First-principles data

hybrid DFT (HSE06) run on Cs4U3Si4O17 (Cm) finished: sizes of the largest moments within atomic spheres (U) = 1.67 μB
hybrid DFT (HSE06) run on monoclinic CaO₈V₄ (Cm) finished: sizes of the largest moments within atomic spheres (V) = 1.48 μB, sizes of the largest moments within atomic spheres (O) = 0.11 μB
hybrid DFT (HSE06) run on Rb2NaCrCl6 (Fm-3m) finished: sizes of the largest moments within atomic spheres (Cr) = 2.75 μB
hybrid DFT (HSE06) run on monoclinic Ce₃N₂Te₂ (C2/m) finished: sizes of the largest moments within atomic spheres (Ce) = 0.93 μB
hybrid DFT (HSE06) run on monoclinic Bi₅O₁₂Os₂ (C2/m) finished: sizes of the largest moments within atomic spheres (Os) = 0.73 μB, sizes of the largest moments within atomic spheres (O) = 0.10 μB
hybrid DFT (HSE06) run on hexagonal Ge₃Mn₃O₁₅Sr₄ (P6₃/m) finished: sizes of the largest moments within atomic spheres (Mn) = 3.20 μB
hybrid DFT (HSE06) run on trigonal CsF₆Fe₃O₆Se₂ (P3̄m1) finished: sizes of the largest moments within atomic spheres (Fe) = 4.11 μB, sizes of the largest moments within atomic spheres (O) = 0.12 μB
hybrid DFT (HSE06) run on cubic CoHfSnTc (F4̄3m) finished: sizes of the largest moments within atomic spheres (Co) = 1.45 μB
hybrid DFT (HSE06) run on monoclinic NiO₄Te (P2/m) finished: sizes of the largest moments within atomic spheres (Ni) = 1.71 μB
hybrid DFT (HSE06) run on monoclinic CrI₆Ir (C2) finished: sizes of the largest moments within atomic spheres (Cr) = 3.16 μB
hybrid DFT (HSE06) run on rhombohedral Mn₆O₁₂Sb (R3̄) finished: sizes of the largest moments within atomic spheres (Mn) = 3.32 μB
hybrid DFT (HSE06) run on C32H22CuF2N6S4 (C2/m) finished: sizes of the largest moments within atomic spheres (Cu) = 0.48 μB
hybrid DFT (HSE06) run on NaAg2TeCl8 (P2/m) finished: sizes of the largest moments within atomic spheres (Ag) = 0.21 μB, sizes of the largest moments within atomic spheres (Cl) = 0.17 μB
hybrid DFT (HSE06) run on C8H10CuN8O6 (P-1) finished: sizes of the largest moments within atomic spheres (Cu) = 0.72 μB
hybrid DFT (HSE06) run on Sr2HfMoO6 (P21/c) finished: sizes of the largest moments within atomic spheres (Mo) = 1.07 μB
hybrid DFT (HSE06) run on monoclinic AgF₄Mn (P2₁/c) finished: sizes of the largest moments within atomic spheres (Mn) = 3.30 μB